DFT results

r²SCAN+SOC gives NbMoGe4 in C2/m a volume of the conventional unit cell (Z = 2) of 187.7 Å³. PBEsol+D3(BJ) gives hexagonal tin ditelluride (SnTe2) in P63mc, no. 186 a volume of the conventional unit cell of 172.3 Å³ and a number of formula units Z of 2. DFT-r2SCAN predicts that MgO in P63mc has a volume of the conventional unit cell (20 atoms) of 237.6 Å³. DFT-PBEsol predicts that orthorhombic Cu7Pt5 in Cmmm, no. 65 has a volume of the conventional unit cell (24 atoms) of 313.9 Å³. DFT-PBE gives hexagonal AuMg in P63/mmc, no. 194 a volume of the conventional unit cell (4 atoms) of 85.23 Å³. PET-OMat-S (machine-learned potential) gives BaIrNiCu in R3m a volume of the conventional unit cell (hexagonal axes) of 256.3 Å³ and a number of atoms in the cell of 12. rVV10 predicts that monoclinic C5FeS5 in C2/c, no. 15 has a volume of the conventional unit cell (Z = 4) of 976.5 Å³. DFT-PBE gives cubic GeRu in F-43m, no. 216 a volume of the conventional unit cell of 166.1 Å³ and a number of atoms in the cell of 8. DFT-PBE predicts that Ag5Cl4Br in I4/mmm has a volume of the conventional unit cell of 461.6 Å³ and a number of atoms in the cell of 20. rSCAN gives B2 RuTi a volume of the conventional unit cell of 28.83 Å³ and a number of formula units Z of 1. LAK predicts that orthorhombic Rb3S2Se2Ta in Fmm2, no. 42 has a volume of the conventional unit cell (Z = 4) of 1119 Å³. DFT-r2SCAN gives trigonal AsIn3P2 in P3m1, no. 156 a volume of the conventional unit cell of 159.2 Å³ and a number of formula units Z of 1. DFT-r2SCAN predicts that orthorhombic Al2O5Zn2 in Pmc21, no. 26 has a volume of the conventional unit cell of 707.8 Å³, a number of atoms in the cell of 72 and a volume per atom of 9.830 Å³. DFT-r2SCAN predicts that monoclinic S3TeZn4 in Pm, no. 6 has a volume of the conventional unit cell of 173.3 Å³ and a number of formula units Z of 1. PET-OMAD-S (machine-learned potential) gives monoclinic CaGa4Pd2Si2Sr in C2, no. 5 a volume of the conventional unit cell of 368.8 Å³ and a number of formula units Z of 2. AM05 predicts that orthorhombic zinc diphosphide (ZnP2) in Pna21, no. 33 has a volume of the conventional unit cell (12 atoms) of 233.4 Å³. DFT-PBE gives rhombohedral GeHf5N8 in R-3m, no. 166 a volume of the conventional unit cell (hexagonal axes) of 547.1 Å³ and a number of atoms in the cell of 42. DFT-r2SCAN gives orthorhombic Ca2N3Ta in Cmc21, no. 36 a volume of the conventional unit cell (Z = 4) of 389.0 Å³. DFT-HSE06 gives B2 GaRh in Pm-3m, no. 221 a volume of the conventional unit cell of 26.98 Å³, a number of atoms in the cell of 2 and a volume per atom of 13.49 Å³. DFT-PBEsol predicts that rhombohedral Pb2SSe in R-3m, no. 166 has a volume of the conventional unit cell (hexagonal axes) of 324.2 Å³ and a number of atoms in the cell of 12. DFT-r2SCAN gives HfZr2N4 in Imma a volume of the conventional unit cell of 377.4 Å³ and a number of atoms in the cell of 28. DFT-HSE06 gives tetragonal Au2Cd3Mg3Pt4 in I4/mmm, no. 139 a volume of the conventional unit cell (24 atoms) of 408.0 Å³. Tersoff (force field) gives SiC in R-3m a volume of the conventional unit cell (hexagonal axes, 12 atoms) of 127.9 Å³. SevenNet-l3i5 (machine-learned potential) gives rhombohedral F3NO4Sn3 in R3, no. 146 a volume of the conventional unit cell (hexagonal axes, 33 atoms) of 613.7 Å³. DFT-PBEsol gives rhombohedral HfSiTi in R3m, no. 160 a volume of the conventional unit cell (hexagonal axes) of 167.2 Å³, a number of formula units Z of 3 and a volume per atom of 18.57 Å³. r²SCAN+U gives monoclinic Co2Cu4O5 in Pc, no. 7 a volume of the conventional unit cell (Z = 2) of 299.9 Å³ and a volume per atom of 13.63 Å³. r²SCAN+D3(BJ) gives CaSn2CuO4 in P4mm a volume of the conventional unit cell of 115.7 Å³ and a number of atoms in the cell of 8. DFT-HSE06 gives tetragonal GaSiZr4 in I422, no. 97 a volume of the conventional unit cell of 237.9 Å³ and a number of atoms in the cell of 12. r²SCAN+rVV10 gives tetragonal CuIr2Zn in P4mm, no. 99 a volume of the conventional unit cell (4 atoms) of 53.11 Å³. CHGNet 0.3.0 (machine-learned potential) gives orthorhombic O6Ti2V in Pnnm, no. 58 a volume of the conventional unit cell (18 atoms) of 203.2 Å³ and a volume per atom of 11.29 Å³. DFT-r2SCAN predicts that tetragonal SiTcY in P4/nmm, no. 129 has a volume of the conventional unit cell (6 atoms) of 115.1 Å³. MACE-MPA-0 (machine-learned potential) gives tetragonal Ag2LiO4P in I-4, no. 82 a volume of the conventional unit cell (16 atoms) of 208.4 Å³.